According to DFT-PBE, orthorhombic CuSn4 (Ccce) has a unit cell volume of 492.8 Å³ and a number of formula units Z of 4.
According to non-SCC DFTB (tight binding), stishovite (SiO2) (P42/mnm) has a unit cell volume (Z = 2) of 44.88 Å³.
According to DFT (r2SCAN), orthorhombic Rb2Ni3NpS6 (Fmmm) has a unit cell volume (96 atoms) of 2266 Å³.
According to DFT (r2SCAN), tetragonal Zr2Pd (I4/mcm) has a unit cell volume of 241.9 Å³, a number of atoms in the cell of 12 and a volume per atom of 20.16 Å³.
At the hybrid DFT (HSE06) level, tetragonal Nb8Cr (I4/mmm) shows a unit cell volume of 308.3 Å³, a number of atoms in the cell of 18 and a volume per atom of 17.13 Å³.
According to r2SCAN+U, monoclinic Mg3V7Si5O20 (C2/m) has a unit cell volume of 1375 Å³ and a number of formula units Z of 4.
At the hybrid DFT (HSE06) level, CsNaTe (P4/nmm) shows a unit cell volume of 244.1 Å³ and a number of atoms in the cell of 6.
According to AM05, orthorhombic SrCaAu2Zn (Imm2) has a unit cell volume of 242.9 Å³, a number of atoms in the cell of 10 and a volume per atom of 24.29 Å³.
According to SevenNet-0 (machine-learned potential), Rb4TlH5 (R-3m) has a unit cell volume (hexagonal axes) of 770.7 Å³ and a number of atoms in the cell of 30.
According to DFT (r2SCAN), Zr3NiPdCuAl3 (P-6) has a unit cell volume (Z = 1) of 150.0 Å³ and a volume per atom of 16.67 Å³.
According to hybrid DFT (HSE06), orthorhombic Ca3SeSi3 (Cmmm) has a unit cell volume (Z = 2) of 446.1 Å³.
At the r2SCAN+rVV10 level, K3TaTeSe3 (R3m) shows a unit cell volume (hexagonal axes, 24 atoms) of 794.6 Å³.
According to DFT (r2SCAN), CuRu2(P2O7)2 (P-1) has a unit cell volume of 253.7 Å³, a number of atoms in the cell of 21 and a volume per atom of 12.08 Å³.
According to r2SCAN+rVV10, chalcopyrite AgGaSe2 has a unit cell volume (16 atoms) of 392.5 Å³ and a volume per atom of 24.53 Å³.
At the SG4 level, cubic Li6PO5Br (F-43m) shows a unit cell volume (52 atoms) of 567.6 Å³ and a volume per atom of 10.91 Å³.
At the DFT (r2SCAN) level, cubic MoSi (P213) shows a unit cell volume (8 atoms) of 114.6 Å³ and a volume per atom of 14.33 Å³.